Calculated properties

With r2SCAN meta-GGA, we obtain for CePd3In2 (Pnma, No. 62) a nearest-neighbour bond length d(Pd–In) of 2.73 Å and a nearest-neighbour bond length d(Ce–Pd) of 2.90 Å.